DFT results

Task: estimate the r2SCAN meta-GGA result for Ca2AlSbO6 (P21/c).
Answer: phonon entropy Sph(50 K) 5 J/(mol K), phonon entropy Sph(100 K) 31 J/(mol K), phonon entropy Sph(200 K) 103 J/(mol K), phonon entropy Sph(298 K) 170 J/(mol K), phonon entropy Sph(600 K) 318 J/(mol K) and phonon entropy Sph(1000 K) 439 J/(mol K)

Task: estimate the r2SCAN, quasi-harmonic to first order, at constant pressure, with the electrons' part, if any result for cubic Ga4AsP3 (P-43m, #215).
Answer: CP (r²SCAN, T = 300 K) 177.6 J/(mol K)

Q: What does PBEsol+DMFT give for orthorhombic Ti2WAl3 (Cmmm, #65)?
A: The Sommerfeld constant is 13.404 mJ/(mol K²).

Measurements on KAlSiO4 (kaliophillite) find a standard entropy of 31.85 cal/(mol K) (298.15 K).
Q: What does r2SCAN meta-GGA give for kalsilite KAlSiO4 (P31c, #159)?
A: The phonon entropy Sph(50 K) is 12.6 J/(mol K), the phonon entropy Sph(100 K) is 39.9 J/(mol K), the phonon entropy Sph(200 K) is 90.3 J/(mol K), the phonon entropy Sph(298 K) is 133.0 J/(mol K), the phonon entropy Sph(600 K) is 228.2 J/(mol K) and the phonon entropy Sph(1000 K) is 310.1 J/(mol K).

Task: estimate the r2SCAN+rVV10 result for Sn0.68Ga0.14Al0.09In0.09O1.84 glass (remark: a learned potential made the glass).
Answer: vibrational entropy (300 K) 2.30 k_B per atom and zero-point energy 70.4 meV atom⁻¹

Task: estimate the r2SCAN meta-GGA result for orthorhombic YCo6Ga6 (Immm, #71).
Answer: energy above the hull (EAH) 0.0 meV atom⁻¹, cohesive energy 4.12 eV per atom, density of states at the Fermi level 0.48 per eV per atom, band-structure Sommerfeld coefficient γ_band 14.8 mJ/(mol K²) and density 8.00 g/cm3

Q: What does r2SCAN meta-GGA give for cubic In7GeIrO8 (F-43m, #216)?
A: The phonon entropy Sph(50 K) is 42 J/(mol K), the phonon entropy Sph(100 K) is 134 J/(mol K), the phonon entropy Sph(200 K) is 303 J/(mol K), the phonon entropy Sph(298 K) is 435 J/(mol K), the phonon entropy Sph(600 K) is 704 J/(mol K) and the phonon entropy Sph(1000 K) is 913 J/(mol K).

Task: estimate the r2SCAN meta-GGA result for Fe4Rh4Ir5 (I4/m).
Answer: energy above the hull (EAH) 55 meV atom⁻¹, cohesive energy 5.95 eV per atom, density of states at the Fermi level 0.83 per eV per atom, band-structure Sommerfeld coefficient γ_band 25.5 mJ/(mol K²), density 15.06 g/cm3 and ΔHf (incl. SOC) -0.100 eV per atom

Q: What does PBEsol+DMFT give for RhPt2Al2 (C2/m)?
A: The Sommerfeld constant is 2.675 mJ/(mol K²).

Q: What does r2SCAN meta-GGA give for tetragonal NiIr4Ga3 (I4/mmm, #139)?
A: The energy above the hull (EAH) is 4 meV atom⁻¹, the cohesive energy is 5.55 eV per atom, the density of states at the Fermi level is 0.27 per eV per atom, the band-structure Sommerfeld coefficient γ_band is 5.04 mJ/(mol K²), the density is 15.92 g/cm3 and the ΔHf (incl. SOC) is -0.319 eV per atom.

Task: estimate the r2SCAN meta-GGA result for tetragonal BaY2Ag3 (P4/mmm, #123).
Answer: energy above the hull (EAH) 37 meV atom⁻¹, cohesive energy 3.42 eV per atom, density of states at the Fermi level 0.72 per eV per atom, band-structure Sommerfeld coefficient γ_band 10.20 mJ/(mol K²) and density 6.64 g/cm3

Experimentally, Pt5Se4 (P21/c) has a standard entropy of 327.3 J/(mol K) (298 K).
Task: estimate the r2SCAN meta-GGA result for monoclinic Pt5Se4 (P21/c, #14).
Answer: phonon entropy Sph(50 K) 33.3 J/(mol K), phonon entropy Sph(100 K) 107.1 J/(mol K), phonon entropy Sph(200 K) 229.5 J/(mol K), phonon entropy Sph(298 K) 311.4 J/(mol K), phonon entropy Sph(600 K) 464.4 J/(mol K) and phonon entropy Sph(1000 K) 577.8 J/(mol K)

Q: What does r2SCAN+rVV10 give for rhombohedral Rb4La3YS8 (R-3m, #166)?
A: The phonon entropy Sph(50 K) is 75 J/(mol K), the phonon entropy Sph(100 K) is 218 J/(mol K), the phonon entropy Sph(200 K) is 438 J/(mol K), the phonon entropy Sph(298 K) is 586 J/(mol K), the phonon entropy Sph(600 K) is 858 J/(mol K) and the phonon entropy Sph(1000 K) is 1059 J/(mol K).

Q: What does PBEsol+DMFT give for monoclinic Cu2MoSe4 (C2, #5)?
A: The Sommerfeld constant is 2.660 mJ/(mol K²).

Task: estimate the r2SCAN meta-GGA result for trigonal Rb2RhF6 (P-3m1, #164).
Answer: Cv(50 K) 68.4 J/(mol K), Cv(100 K) 120.6 J/(mol K), Cv(200 K) 173.7 J/(mol K), Cv(298 K) 196.2 J/(mol K), Cv(600 K) 216.0 J/(mol K) and Cv(1000 K) 221.4 J/(mol K)

Q: What does r2SCAN meta-GGA give for tetragonal Y2AuZn (P4/mmm, #123)?
A: The energy above the hull (EAH) is 17 meV atom⁻¹, the cohesive energy is 3.94 eV per atom, the density of states at the Fermi level is 0.53 per eV per atom, the band-structure Sommerfeld coefficient γ_band is 4.96 mJ/(mol K²), the density is 8.01 g/cm3 and the ΔHf (incl. SOC) is -0.675 eV per atom.

Task: estimate the PBEsol+DMFT result for orthorhombic Zr2TiCu2In3 (Amm2, #38).
Answer: Sommerfeld constant 21.416 mJ/(mol K²)

Q: What does r2SCAN+DMFT at 600 K with a fixed double counting give for Sm5Co7BH9 (P4/nmm) (double counting: fixed, bands: r2scan, kelvin: 600) (remark: 4f levels left out)?
A: The proportion of states on the magnetic ions at the poorer edge of the DMFT band gap, defined as 0 if the gap is absent or set by a broad band is 0.00 % and the electronic heat capacity coefficient by DMFT is 130 mJ/(mol K²).

Task: estimate the PBEsol+DMFT result for tetragonal Ta3Ir4Ti (P4/mmm, #123).
Answer: Sommerfeld constant 14.304 mJ/(mol K²)

Q: What does PBEsol+DMFT give for VFeNi2 (P4/mmm) (+1% biaxial strain in the (001) plane, other dimensions held)?
A: The Sommerfeld constant is 23.076 mJ/(mol K²).

Task: estimate the r2SCAN meta-GGA result for tetragonal Y2Rh5Ge2Bi (P4/mbm, #127).
Answer: energy above the hull (EAH) 56 meV atom⁻¹, cohesive energy 5.30 eV per atom, density of states at the Fermi level 0.66 per eV per atom, band-structure Sommerfeld coefficient γ_band 15.5 mJ/(mol K²), density 9.82 g/cm3 and ΔHf (incl. SOC) -0.735 eV per atom

Task: estimate the PBEsol+DMFT result for tetragonal CoCuAuNi2 (P4mm, #99) (1/1 superlattice).
Answer: Sommerfeld constant 86.65 mJ/(mol K²)

Task: estimate the r2SCAN meta-GGA result for Th6Mn23-type Hf6Co23.
Answer: energy above the hull (EAH) 0.0 meV atom⁻¹, cohesive energy 5.28 eV per atom, density of states at the Fermi level 0.69 per eV per atom, band-structure Sommerfeld coefficient γ_band 47.0 mJ/(mol K²), density 10.84 g/cm3 and ΔHf (incl. SOC) -0.213 eV per atom

Q: What does r2SCAN meta-GGA give for Ti2TaNb8 (C2/m)?
A: The energy above the hull (EAH) is 29 meV atom⁻¹, the cohesive energy is 6.23 eV per atom, the density of states at the Fermi level is 1.43 per eV per atom, the band-structure Sommerfeld coefficient γ_band is 37.1 mJ/(mol K²), the density is 8.63 g/cm3 and the ΔHf (incl. SOC) is 0.027 eV per atom.